Computed values

Within r2SCAN, orthorhombic ZnAl$_{2}$Ga$_{2}$RuSc$_{3}$ in Amm2, No. 38 is found to have a unit cell volume of 314.6 Å³ and a number of formula units Z of 2.
trigonal Al$_{6}$Cu$_{3}$Rh in P3m1, No. 156 was studied in mBEEF, where its unit cell volume equals 146.6 Å³ and its number of atoms in the cell equals 10.
CoSnBi in R-3m was studied in rVV10, where its unit cell volume (hexagonal axes) equals 414.6 Å³ and its number of atoms in the cell equals 18.
Within r2SCAN, orthorhombic YLa$_{2}$SbAs in Pmc2$_{1}$, No. 26 is found to have a unit cell volume (Z = 2) of 296.5 Å³.
Within r2SCAN, tetragonal AlBSb$_{2}$ in P$\bar{4}$m2, No. 115 is found to have a unit cell volume of 94.70 Å³ and a number of formula units Z of 1.
monoclinic Pt$_{4}$Co$_{2}$Ni$_{5}$ in Cm, No. 8 was studied in MACE-MPA-0 (machine-learned potential), where its unit cell volume equals 283.3 Å³ and its number of formula units Z equals 2.
Within LDA, Pb3CdS2Se2 in R-3m is found to have a unit cell volume (hexagonal axes, 24 atoms) of 585.6 Å³ and a volume per atom of 24.40 Å³.
trigonal Ga$_{6}$NP$_{4}$As in P3m1, No. 156 was studied in PET-OMAD-S (machine-learned potential), where its unit cell volume equals 227.9 Å³ and its number of formula units Z equals 1.
tetragonal Pd$_{2}$ScCa in P4/mmm, No. 123 was studied in r2SCAN, where its unit cell volume (Z = 1) equals 78.92 Å³ and its volume per atom equals 19.73 Å³.
CaBaS2 in R-3m was studied in PBE, where its unit cell volume (hexagonal axes) equals 338.3 Å³ and its number of atoms in the cell equals 12.
Within PBEsol, tetragonal HfCo$_{2}$Si$_{2}$ in I4/mmm, No. 139 is found to have a unit cell volume of 129.6 Å³ and a number of atoms in the cell of 10.
monoclinic Pd$_{2}$GeSi in Pm, No. 6 was studied in PBE, where its unit cell volume equals 184.0 Å³, its number of formula units Z equals 3 and its volume per atom equals 15.34 Å³.
Nb5Si3 in I4/mcm was studied in MS2, where its unit cell volume equals 511.0 Å³ and its number of formula units Z equals 4.
tetragonal RhLaSi in P4/nmm, No. 129 was studied in r²SCAN+rVV10, where its unit cell volume (6 atoms) equals 125.8 Å³.
monoclinic SnZrF$_{6}$ in P2/c, No. 13 was studied in r²SCAN+rVV10, where its unit cell volume equals 214.9 Å³ and its number of atoms in the cell equals 16.
Mg2Zn3S5 in C2 was studied in r2SCAN, where its unit cell volume equals 415.6 Å³ and its number of formula units Z equals 2.